Simulation summary

Task: estimate the r²SCAN shifted to the HSE06 gap with spin–orbit coupling result for bismuth indium sulfide (Bi3InS6) in No. 160.
Answer: long-wavelength index of refraction 3.57, clamped-ion dielectric permittivity ε(∞) 12.8, n at 589 nm 4.50, optical anisotropy Δn in the long-wavelength limit 0.213, Δn(589 nm) 0.287 and energy at which direct absorption first reaches 1 per micrometre 1.01 eV

Q: What does r²SCAN+rVV10 shifted to the HSE06 gap give for Cs3CeBi2Se6 in C2/m?
A: The long-wavelength index of refraction is 2.42, the clamped-ion dielectric permittivity ε(∞) is 5.85, the n at 589 nm is 2.55, the optical anisotropy Δn in the long-wavelength limit is 0.143, the Δn(589 nm) is 0.180 and the energy at which direct absorption first reaches 1 per micrometre is 4.20 eV.

Task: estimate the r²SCAN+rVV10 shifted to the HSE06 gap result for cesium strontium vanadium selenide (CsSrVSe4) in No. 11.
Answer: long-wavelength index of refraction 2.46, clamped-ion dielectric permittivity ε(∞) 6.05, n at 589 nm 3.07, optical anisotropy Δn in the long-wavelength limit 0.135, Δn(589 nm) 0.544 and energy at which direct absorption first reaches 1 per micrometre 2.09 eV

Task: estimate the r²SCAN+U shifted to the HSE06 gap result for lithium gallium vanadium oxide (LiGaVO4) in No. 12.
Answer: long-wavelength index of refraction 2.07, clamped-ion dielectric permittivity ε(∞) 4.30, n at 589 nm 2.16, optical anisotropy Δn in the long-wavelength limit 0.156, Δn(589 nm) 0.191 and energy at which direct absorption first reaches 1 per micrometre 2.70 eV